Simulation summary

r²SCAN+rVV10 run on orthorhombic Na2YCl5 in Cmcm finished: hole effective mass along the c axis = 1.2 m0, hole eff. mass (b direction) = 4.0 m0, a-axis hole effective mass = 24 m0
r²SCAN run on NbMo5PtAg in Pmm2 finished: near-Fermi-level density of states (DOS, window half-width ≈ 0.4 eV) = 0.964 states/eV per atom
r²SCAN+U run on orthorhombic SrV3O7 in Pmmn, (001) surface plane, Sr-terminated, with 2 O, O and 2 V beneath finished: sphere-integrated magnetic moment of the topmost vanadium atoms = 0.70 Bohr magnetons
r²SCAN run on hexagonal GaN, Sc(Ga)-Be(Ga) finished: acceptor level (-/0) above Ev = -0.01 eV